r2SCAN run on Sc2Mo3Mn4Ga3C6 [P-62m] finished: shear modulus = 109 GPa, Young's modulus = 267 GPa
r²SCAN+U run on CaNiPt3O8 [R-3m], at 300 K finished: median speed (heat carriers along the best direction) = 2.9 km/s, median lifetime (heat carriers along the best direction) = 27 ps
HSE06 run on Pb5ZnSe6 [#12] (remark: doubtful) finished: electron effective mass = 0.19 electron masses
r²SCAN+rVV10 run on SbTeCl [#156] finished: field gradient Vzz (Sb) = -2.13 ×10²¹ V/m², field gradient's asymmetry (Sb) = 0.00, quadrupole coupling size (Sb) = 27.9 MHz, highest NQR line (Sb) = 8.38 MHz, field gradient Vzz (Te) = -6.10 ×10²¹ V/m², field gradient's asymmetry (Te) = 0.00
HSE06 run on V6GeSb [#200], neutral vacant Ge site, 32-atom host supercell, chemical potentials taken from the elemental phases (remark: doubtful: it includes the strain energy of another functional's geometry) finished: formation energy = 6.05 eV
r²SCAN+rVV10 run on amorphous Hf65Si22Y13 oxide (remark: a learned potential made the glass) finished: Cahill-Pohl minimum thermal conductivity at 300 K = 0.92 W/(m K), Cahill-Pohl minimum thermal conductivity at high temperature = 1.0 W/(m K), longitudinal speed of sound = 4.79 km/s, transverse speed of sound = 2.60 km/s
r²SCAN with HSE06 band edges run on CdP2 [#98], As at the P position, at the defect's most favorable μ limit finished: formation energy with Fermi level in mid gap = 0.11 eV
r²SCAN+U run on Cu3Ti2Nb2O12 [#12] finished: Neel temperature = 20 K, mean field temperature = 28 K, Curie Weiss temperature = -16 K, magnon bandwidth = 19 meV, fastest magnon speed = 7.3 km/s, slowest magnon speed = 4.1 km/s